Computed values

According to r2SCAN, Ti3Pd5 in Cmmm has a formation energy of -0.58 eV per atom.
According to LDA+U, tetragonal scheelite BiVO4 has an onset of strong absorption (10 per μm) of 2.287 eV, a reflectance at 589 nm of 29.88 %, a refractive index at 589 nm of 3.411, an extinction coefficient at 589 nm of 0.043, a refractive index at 193 nm of 2.332 and an extinction coefficient at 193 nm of 2.194. Measurements on BiVO4 (phase not stated) find a refractive index of 2.45 (at 670 nm, mean index).
At the r2SCAN level, La2PdZrS5 (lanthanum palladium zirconium sulfide) in Cmc21, orthorhombic shows a mean Bader basin volume (La) of 20.5 Å³, a mean Bader basin volume (Pd) of 18.4 Å³, a mean Bader basin volume (Zr) of 12.9 Å³ and a mean Bader basin volume (S) of 24.4 Å³.
At the r2SCAN level, Ba2CuAu3Sn4 in P-4m2 shows a plasma frequency of 4.81 eV, a rms Fermi velocity of 7.51 ×10⁵ m/s, a resistivity times mean free path of 16.4 ×10⁻¹⁶ Ω m², a lowest plasma frequency of 3.69 eV, a highest plasma frequency of 5.28 eV and a resistivity times mean free path along best axis of 13.4 ×10⁻¹⁶ Ω m².
According to r2SCAN+U, Ni2VO4 (nickel vanadium oxide) in I41/amd, tetragonal has a formation energy of -1.75 eV per atom.
According to PBEsol, In2Al4N3P3 in P3m1, trigonal has a bulk modulus of 107 GPa.
According to PBEsol, from the optical spectrum, Y4Bi3Te (yttrium bismuth telluride) in I4/mmm, tetragonal (wavelength: 555, thickness: 200) has a plasma energy of the free electrons of 3.36 eV.
According to r2SCAN, MnHf3Se6 (manganese hafnium selenide) in R-3, rhombohedral has a mean Bader basin volume (Mn) of 12.3 Å³, a mean Bader basin volume (Hf) of 13.5 Å³ and a mean Bader basin volume (Se) of 29.4 Å³.